First-principles data

trirutile zinc tantalate by Meep, on r2SCAN with the gap of HSE06 => wire-grid polarizer extinction ratio at 193 nm 35.0 dB, TM transmittance of the wire-grid polarizer at 193 nm 23 %
rock-salt barium selenide by B3LYP => K0 35 GPa; vs experiment: bulk modulus 41.5 GPa
Ag7Zn2InSb2 (Cmmm) by r2SCAN => volume-normalised absorption cross-section of a small spherical particle in water over 400–700 nm 14 μm²/μm³, volume-normalised absorption cross-section of a small spherical particle in water over 700–1350 nm 3.5 μm²/μm³
strontium metatantalate (I4/mmm), (110) slab by r2SCAN => E_surf 1.14 J/m²